First-principles data

compound & symmetry & method & remark & result \\
\hline
ZrTa$_5$ & Cmmm & DFT (r2SCAN) & - & d$_{NN}$(Ta–Ta) 2.82 Å; first-neighbor distance r(Zr–Ta) 2.90 Å \\
C$_7$H$_7$NO$_4$ & Pna2$_1$ & hybrid DFT (HSE06) & - & calculated smallest direct band-gap energy E$_g$,dir 3.11 eV; calculated band gap in the presence of spin-orbit coupling 3.11 eV \\
1L-phosphorene on a Ni(111) electrode & - & r²SCAN+rVV10 with HSE06 band edges & this method failed a lab check: a barrier's change between two contacts, against spectra & E$_c$ − E$_F$ at the interface 0.551 eV; E$_F$ − E$_v$ at the interface 0.966 eV \\
Ca$_4$AsTe$_2$Br & P2/m & r²SCAN+rVV10 & - & number of electrons in occupied 4s states per As atom 1.8; normalized first moment of the occupied As 4s projected density of states about the VBM -9.19 eV; number of electrons in occupied 4p states per As atom 5.0; normalized first moment of the occupied As 4p projected density of states about the VBM -0.97 eV; number of electrons in occupied 5s states per Te atom 1.8; normalized first moment of the occupied Te 5s projected density of states about the VBM -10.71 eV \\
CuTeSeCl & P2$_1$/c & r²SCAN+rVV10 & - & electric field gradient (EFG) V$_{zz}$ at selenium nuclei -38.9 ×10²¹ V/m²; (V$_{xx}$ − V$_{yy}$)/V$_{zz}$ at the Se site 0.63; electric field gradient (EFG) V$_{zz}$ at chlorine nuclei -6.70 ×10²¹ V/m²; (V$_{xx}$ − V$_{yy}$)/V$_{zz}$ at the Cl site 0.80; magnitude of C$_Q$(Cl) 13.2 MHz; highest nuclear quadrupole resonance frequency of chlorine 7.29 MHz \\
Li$_6$TiFe$_5$O$_{12}$ & C2 & PBE+U & - & magnetic moment 0.25 μB/atom \\
IrSi$_3$ & P6$_3$mc & DFT (PBEsol) & - & magnetic moment 0.00 μB/atom \\
Sc$_3$WFe$_8$ & R3m & DFT (r2SCAN) & - & average Sc Bader charge 1.46 e; average W Bader charge -0.16 e; average Fe Bader charge -0.53 e \\